First-principles data

According to PBEsol, B2 PdLi has a cell volume (2 atoms) of 25.39 Å³ and a volume per atom of 12.69 Å³. At the r2SCAN level, monoclinic Lu2ZnPtO6 (C2/m) shows a cell volume of 234.5 Å³, a number of atoms in the cell of 20 and a volume per atom of 11.73 Å³. According to r2SCAN+rVV10, trigonal Rb3I2Cl (P-3m1) has a cell volume (Z = 1) of 261.8 Å³. At the r2SCAN+D4 level, Ba2Ga2Al2Se5S3 (P1) shows a cell volume of 385.8 Å³ and a number of formula units Z of 1. At the optB86b-vdW level, trigonal BaMg3BiSb2Te (P-3m1) shows a cell volume (Z = 2) of 531.0 Å³. According to r2SCAN, monoclinic Rb2Ba2UO6 (C2/m) has a cell volume of 490.4 Å³ and a number of formula units Z of 2. At the MACE-MPA-0 (machine-learned potential) level, cubic Sr4Au4BiSb3 (P-43m) shows a cell volume of 357.0 Å³, a number of atoms in the cell of 12 and a volume per atom of 29.75 Å³. At the PBE level, tetragonal TiTaRu2 (P4/mmm) shows a cell volume of 60.97 Å³ and a number of formula units Z of 1. At the SevenNet-0 (machine-learned potential) level, orthorhombic Sc4AlN5 (Immm) shows a cell volume of 217.9 Å³, a number of formula units Z of 2 and a volume per atom of 10.90 Å³. At the r2SCAN level, orthorhombic SrNbO3 (Cmcm) shows a cell volume (Z = 8) of 534.4 Å³. At the rVV10 level, triclinic C4H6N4O3Se2 (P-1) shows a cell volume of 428.0 Å³ and a number of formula units Z of 2. According to r2SCAN+rVV10, monoclinic GdAg8Cd3InSn3Te12S4 (Pm) has a cell volume (32 atoms) of 996.2 Å³. At the optB88-vdW level, cubic GdIn3 (Pm-3m) shows a cell volume (4 atoms) of 101.3 Å³. According to r2SCAN, monoclinic BaTiAs2O8 (C2/m) has a cell volume of 355.4 Å³ and a number of formula units Z of 2. According to LDA, NaCl-type HfO has a cell volume of 89.80 Å³ and a number of formula units Z of 4. According to HSE06, normal spinel Mg2SnO4 has a cell volume (56 atoms) of 628.3 Å³ and a volume per atom of 11.22 Å³. At the r2SCAN+D4 level, GeCl3F (P21/c) shows a cell volume of 534.6 Å³ and a number of formula units Z of 4. According to PBE, Ga2AlP3 (P3m1) has a cell volume of 250.1 Å³ and a number of atoms in the cell of 12. At the vdW-DF-cx level, InN shows a cell volume (Z = 2) of 64.28 Å³ and a volume per atom of 16.07 Å³. According to HSE06, monoclinic AlIn2Se2S2 (C2/m) has a cell volume (14 atoms) of 308.3 Å³ and a volume per atom of 22.02 Å³. At the r2SCANh level, LiSrNbS4 (I-4) shows a cell volume of 348.9 Å³ and a number of formula units Z of 2. At the MACE-MPA-0 (machine-learned potential) level, D019 Ti3Ga shows a cell volume of 131.3 Å³ and a number of formula units Z of 2. According to PBE+D3(BJ), monoclinic TiZr2TaSe8 (C2/m) has a cell volume of 539.3 Å³ and a number of atoms in the cell of 24. At the r2SCAN level, orthorhombic CsCrO3Cl (Pnma) shows a cell volume of 522.0 Å³ and a number of formula units Z of 4. According to HSE06, CuAg3Bi2O6 (Pc) has a cell volume (Z = 2) of 355.6 Å³ and a volume per atom of 14.81 Å³. At the SevenNet-l3i5 (machine-learned potential) level, tetragonal Ba3GeO5 (I4/mcm) shows a cell volume (36 atoms) of 650.2 Å³ and a volume per atom of 18.06 Å³. At the PET-OMAD-S (machine-learned potential) level, tetragonal Cs2InH5 (P4/mmm) shows a cell volume (8 atoms) of 168.6 Å³. At the LDA level, AgPt (P4/mmm) shows a cell volume (Z = 1) of 30.63 Å³. According to r2SCAN, orthorhombic HfZrRh2Cu2Zn2 (C222) has a cell volume (16 atoms) of 239.6 Å³. According to optB88-vdW, cubic IrCoAl2 (Fm-3m) has a cell volume of 206.4 Å³ and a number of atoms in the cell of 16. At the PBEsol level, InSb shows a cell volume (8 atoms) of 276.2 Å³. At the SevenNet-0 (machine-learned potential) level, Ba3Zr2S7 (I4/mmm) shows a cell volume of 657.3 Å³, a number of formula units Z of 2 and a volume per atom of 27.39 Å³.